{"compound": "NbV3Pt6Zn2", "space_group": "I4mm", "method": "SevenNet-0 (machine-learned potential)", "V/N [Å3/atom]": 15.1}
{"compound": "Li14P2O3N6", "space_group": "No. 147", "system": "mobile holes (h⁺)", "method": "HSE06+SOC", "Seebeck coefficient at 600 K and a carrier concentration of 1e+18 cm⁻³ [μV K⁻¹]": 833, "Seebeck coefficient at 600 K and a carrier concentration of 1e+19 cm⁻³ [μV K⁻¹]": 635, "Seebeck coefficient at 600 K and a carrier concentration of 1e+20 cm⁻³ [μV K⁻¹]": 436, "Seebeck coefficient at 600 K and a carrier concentration of 1e+21 cm⁻³ [μV K⁻¹]": 236}
{"compound": "Cs4Ag2PBi", "space_group": "No. 38", "method": "WC", "theoretical smallest valence-to-conduction band gap at the same k-point [eV]": 0.858}
{"compound": "Pmmm KAuO2(010) on F-43m InP(100)", "method": "r2SCAN+rVV10", "work of separation [J/m²]": 0.617, "shortest film–substrate distance [Å]": 2.31, "interface dipole [eV]": -3.18}
{"compound": "Rb2YScS4", "space_group": "No. 10", "method": "DFT (r2SCAN)", "cell parameter a [Å]": 6.859, "b-axis lattice constant [Å]": 3.963, "c [Å]": 7.959, "density ρ [g/cm^3]": 3.470, "average nearest-neighbor distance [Å]": 2.823, "lattice angle β of the conventional cell [degrees]": 106.7}
{"compound": "Y2PdZn2", "space_group": "No. 12", "method": "DFT (r2SCAN)", "ε″ (interband, 3 eV)": 6.4, "ε″ (interband, 5 eV)": 4.5}
{"compound": "GdTiMoO6", "space_group": "Pna21", "method": "r2SCAN+U, with HSE06's ε∞", "ε(0)": 53.6}
{"compound": "lanthanum lutetium oxide", "space_group": "No. 148", "method": "DFT (r2SCAN)", "highest LO frequency of the IR-active modes [1/cm]": 575}
{"compound": "Hf3Co4Ge2Si2", "space_group": "No. 71", "method": "DFT (r2SCAN)", "remark": "metallic, and in good metals electrons carry most of the heat", "Pugh's ductility index (B/G)": 1.57, "vl [km/s]": 5.65, "sound velocity vT (shear mode) [km/s]": 3.32, "vm [km/s]": 3.68, "TD [K]": 453, "minimum lattice thermal conductivity [W/m·K]": 1.2}
{"compound": "Ruddlesden-Popper Ba2ZrO4", "space_group": "No. 139", "system": "Ni_Zr defect", "method": "r2SCAN with HSE06 band edges", "remark": "further charges may be stable", "emission linewidth at 300 K for electron capture by the -1 charge state [eV]": 0.64}
{"compound": "CrTeSe4", "space_group": "No. 12", "method": "r2SCAN+rVV10", "shear modulus [GPa]": 21.9, "Young modulus [GPa]": 54.1, "Poisson ratio (ν)": 0.24, "density ρ [g/cm^3]": 5.67, "inverse volume compressibility [GPa]": 24.9, "universal elastic anisotropy index": 4.4}
{"compound": "Na2CdS2(010) surface", "space_group": "No. 72", "method": "r2SCAN+rVV10", "surface ionization potential (IP) [eV]": 5.09}